Computed values

crystal & space group & case & method & κ$_C$/(κ$_P$ + κ$_C$) at T = 300 K (phonon BTE, HSE06, mass substitution on one element) [%] & four-phonon scattering fraction for heat-carrying phonons at 300 K (BTE, HSE06, one element's mass changed) [%] & phonon mean free path at 50% cumulative lattice thermal conductivity at 300 K (BTE, HSE06, one element's mass changed) [nm] & a-axis phonon thermal conductivity κ$_{ph}$ at T = 300 K from HSE06 Boltzmann transport with one element's mass artificially changed [W/mK] & lattice thermal conductivity along the b axis at 300 K from the Boltzmann transport equation in HSE06 with the atomic mass of one element changed [W/mK] & lattice thermal conductivity along the c axis at 300 K (BTE, HSE06) with the atomic mass of one element altered [W/mK] \\
\hline
ZnHfN2 & P3m1 & temperature: 300, mass of: Zn, mass: 24.3 & Boltzmann equation in the hybrid HSE06, with Zn's mass set to 24.3 & 1.57 & 8.7 & 95.7 & 13.67 & 13.67 & 14.18 \\
Sn$_2$GeO$_6$ & P4$_2$/mnm & temperature: 300, mass of: Ge, mass: 47.9 & Boltzmann equation in the hybrid HSE06, with Ge's mass set to 47.9 & 1.44 & 2.8 & 95.5 & 27.03 & 27.03 & 31.74 \\